{"compound": "alpha-TcCl3", "method": "HSE06", "theoretical energy gap [eV]": 1.7}
{"compound": "LaCo2Ge2", "space_group": "I4/mmm", "method": "optB88-vdW", "density of states within about 0.2 eV of the Fermi energy [states/eV per atom]": 0.899}
{"compound": "Ba4LaSn3O12", "space_group": "Im-3m", "method": "HSE06", "theoretical single-spin-channel band gap [eV]": 4.87}
{"compound": "cubic Rh4SrSb12", "space_group": "Im-3", "method": "r²SCAN", "modulus of rigidity (G) [GPa]": 48.3, "Young's modulus (Y) [GPa]": 123, "ν": 0.28, "mass density [g/cm³]": 7.84, "bulk modulus of elasticity [GPa]": 92.3, "universal anisotropy index (5G_V/G_R + K_V/K_R − 6)": 0.28}